Computed values

r2SCAN gives fct iron platinum an Im ε_inter at ħω = 0.5 eV of 7.3, an Im ε_inter at ħω = 0.75 eV of 9.3, an Im ε_inter at ħω = 1 eV of 11, an Im ε_inter at ħω = 1.25 eV of 17, an Im ε_inter at ħω = 1.5 eV of 21 and an Im ε_inter at ħω = 2 eV of 29.
r2SCAN predicts that Sc4Pd3Ag in P4/mmm has an Im ε_inter at ħω = 0.5 eV of 16, an Im ε_inter at ħω = 0.75 eV of 8.5, an Im ε_inter at ħω = 1 eV of 12, an Im ε_inter at ħω = 1.25 eV of 8.8, an Im ε_inter at ħω = 1.5 eV of 6.8 and an Im ε_inter at ħω = 2 eV of 4.9.